Simulation summary

| formula | space group | functional | result |
|---|---|---|---|
| Mg₃PdAl₃SnGe | No. 174 | vdW-DF3-opt2 | conventional cell volume (Z = 1) 169.4 Å³ |
| Ta₂PdSe₆ | No. 12 | r2SCAN+D3(BJ) | unit cell volume (18 atoms) 399.2 Å³ |